Simulation summary

formula, space group, method, result
WNbCo6, P-6m2, MACE-MPA-0 (machine-learned potential), unit cell volume (Z = 1) 95.32 Å³; volume per atom 11.91 Å³
FrK2Ag3Bi2, R-3m, PET-MAD-S 1.6 (machine-learned potential), unit cell volume (hexagonal axes) 843.0 Å³; number of atoms in the cell 24
rhombohedral Ba2BiSbO6, -, r2SCAN+rVV10, unit cell volume (hexagonal axes) 466.8 Å³; number of formula units Z 3
MgGaBi2, P4/mmm, r2SCAN+rVV10, unit cell volume (Z = 1) 103.2 Å³
La3BiAs2, Immm, DFT (PBEsol), unit cell volume (Z = 2) 368.1 Å³
Co4AlSi3, Im-3m, r2SCAN meta-GGA, unit cell volume 169.8 Å³; number of atoms in the cell 16
BaSrAs, Imm2, DFT (PBE), unit cell volume 437.8 Å³; number of atoms in the cell 12; volume per atom 36.49 Å³
CaMg2Bi2, P-3m1, DFT (PBEsol), unit cell volume (Z = 1) 147.2 Å³
RbInS2, C2/c, r2SCAN+D4, unit cell volume (64 atoms) 1903 Å³; volume per atom 29.74 Å³
La2Ni4GeSb3, P-4m2, r2SCAN meta-GGA, unit cell volume 194.0 Å³; number of formula units Z 1
NbMoW4CN5, Pm, MACE-MPA-0 (machine-learned potential), unit cell volume 121.5 Å³; number of atoms in the cell 12
Sc2CoSi2, C2/m, r2SCAN meta-GGA, unit cell volume (20 atoms) 321.0 Å³